rhombohedral K2SnAs2O6 (R-3m, No. 166) by HSE06 → total magnetic moment per atom 0.00 Bohr magnetons per atom
orthorhombic ZrS4 (Cmmm, No. 65) by r2SCAN+rVV10 → total magnetic moment per atom 0.00 Bohr magnetons per atom
orthorhombic tungsten(IV) telluride (Pnma, No. 62) by r2SCAN+D4 → total magnetic moment per atom 0.00 Bohr magnetons per atom
Na4CuF6 (P-1) by HSE06 → total magnetic moment per atom 0.09 Bohr magnetons per atom
rhombohedral ScInS2 (R-3m, No. 166) by r2SCAN → total magnetic moment per atom 0.00 Bohr magnetons per atom
orthorhombic LiZr2Ni3Bi3 (Imm2, No. 44) by r2SCAN+rVV10 → total magnetic moment per atom 0.00 Bohr magnetons per atom
monoclinic H4POBr (Cm, No. 8) by r2SCAN+D4 → total magnetic moment per atom 0.00 Bohr magnetons per atom
rhombohedral YSbBr6 (R-3, No. 148) by r2SCAN+rVV10 → total magnetic moment per atom 0.00 Bohr magnetons per atom